Calculated properties

Rb2AuF4 in P4/mmm; r²SCAN; magnetic moment: 0.00 μB/atom
sodium uranium oxide (NaU3O8) in P-62m; r2SCAN+U; magnetic moment: 0.00 μB/atom
cobalt nickel chloride (CoNiCl6) in P-31m; LDA; magnetic moment: 0.13 μB/atom
Ti2MnCu in P4/mmm; r²SCAN; magnetic moment: 0.03 μB/atom